Computed values

Crystal; Symmetry; System; Functional; Remark; Substitutional energy [eV]
Cr2Rh; Fd-3m, No. 227; vanadium replacing chromium, 1 of 16 replaced; MS0; -; -0.65
Nb3ReSe8; -; tantalum replacing niobium (site 3 of 3) in a sheet, 1 of 9 replaced; MACE-MPA-0 (machine-learned potential); -; -0.23
inverse spinel NFO; Imma, No. 74; gold replacing nickel, 1 of 4 replaced; r2SCAN+rVV10; doubtful: it includes the strain energy of another functional's geometry; 3.93
2H-YCuO2; -; antimony replacing copper, 1 of 8 replaced; GGA-PBEsol; -; 1.48
ruthenium trioxide (RuO3); P6_322, No. 182; phosphorus replacing oxygen, 1 of 18 replaced; GGA-PBEsol; -; -2.10
In2Ga3Sb5; F222, No. 22; germanium replacing gallium (site 2 of 2), 1 of 9 replaced; PBEsol+D3; doubtful: it includes the strain energy of another functional's geometry; 0.98
Sr3MgO; Pm-3m; F substituting for O, 1 in 8; HSE06 hybrid DFT; doubtful: it includes the strain energy of another functional's geometry; -0.34
Hg4SiSe6; Cc, No. 9; aluminum replacing silicon, 1 of 4 replaced; GGA-PBEsol; -; 0.19
AgAlO2; P63/mmc; Fe substituting for Al, 1 in 8; r2SCAN meta-GGA; -; 4.52
SnSiGe2; P-4m2, No. 115; aluminum replacing silicon (site 1 of 2), 1 of 8 replaced; r2SCAN meta-GGA; -; 0.10
Sc8Hf2Zr; P-1; Ti substituting for Sc (next to 2 Hf, 9 Sc and 1 Zr), 1 in 24; MACE-MPA-0 (machine-learned potential); -; 0.25
CdZn3S3Se; Pma2, No. 28; indium replacing cadmium, 1 of 4 replaced; GGA-PBEsol; -; 1.29
WMo7; R-3m, No. 166; manganese replacing molybdenum (site 1 of 3), 1 of 28 replaced; r2SCAN+rVV10; -; 0.32
BaCoGa6; P4/mmm, No. 123; nickel replacing cobalt, 1 of 4 replaced; SevenNet-l3i5 (machine-learned potential); -; -0.32
Sn3Ge2; Cm; In substituting for Sn (site 6 of 6), 1 in 18; GGA-PBEsol; -; 0.07
magnesium germanium arsenide (MgGeAs2); I-42d, No. 122; copper replacing magnesium, 1 of 8 replaced; r2SCAN meta-GGA; -; 1.91
MgRuIrGe; F-43m, No. 216; tin replacing magnesium, 1 of 8 replaced; DFT-LDA; doubtful: it includes the strain energy of another functional's geometry; 0.41
Zr2TiMo3N6; P312, No. 149; oxygen replacing nitrogen, 1 of 18 replaced; r2SCAN+D3(BJ)-ATM; doubtful: the cells may differ in a second way, such as a distortion that only some of them made, so their differences needn't come from the stated change; -1.98
niobium diboride (NbB2); P-3m1, No. 164; oxygen replacing boron, 1 of 36 replaced; MACE-MPA-0 (machine-learned potential); -; 1.48
V2CS; R-3m, No. 166; iodine replacing sulfur, 1 of 7 replaced; HSE06 hybrid DFT; doubtful: it includes the strain energy of another functional's geometry; 2.72
Rb2KNbO4; I-42m, No. 121; barium replacing potassium, 1 of 4 replaced; r2SCAN+rVV10; -; -0.34
monazite-type calcium selenate; -; nitrogen replacing oxygen (site 4 of 4), 1 of 16 replaced; GGA-PBEsol; -; 4.77
Cu2HgSnS2Se2; C2, No. 5; phosphorus replacing sulfur, 1 of 8 replaced; r2SCAN meta-GGA; -; 0.95
InAlPSb; Pmc2_1, No. 26; tin replacing antimony, 1 of 8 replaced; GGA-PBEsol; doubtful; 0.62